{"formula": "Mg₂NiAl₃", "sg": "P6₃/mmc, no. 194", "xc": "r²SCAN", "r2SCAN logarithmically averaged phonon energy ħω_log [meV]": 24.8, "λ⟨ω²⟩ (r2SCAN) [meV²]": 258}
{"formula": "Nb₅Sb₄", "sg": "I4/m, no. 87", "xc": "r²SCAN", "r2SCAN logarithmically averaged phonon energy ħω_log [meV]": 15.9, "intrinsic London penetration depth calculated with r²SCAN [nm]": 83, "r2SCAN superconducting coherence length in the clean limit [nm]": 2679, "λ⟨ω²⟩ (r2SCAN) [meV²]": 135}
{"formula": "ZrRhSn", "sg": "F4̄3m, no. 216", "xc": "r²SCAN", "r2SCAN logarithmically averaged phonon energy ħω_log [meV]": 12.7, "intrinsic London penetration depth calculated with r²SCAN [nm]": 79, "r2SCAN superconducting coherence length in the clean limit [nm]": 14, "superconducting gap variation over the Fermi surface (r2SCAN) [%]": 8, "λ⟨ω²⟩ (r2SCAN) [meV²]": 259}